DFT results

According to r²SCAN+rVV10, P63/mmc AuSn(10-10) on P4/mmm MnGa(001) has an interface separation energy of 2.43 J/m2 and a shortest nearest-neighbour distance across the interface of 2.66 Å.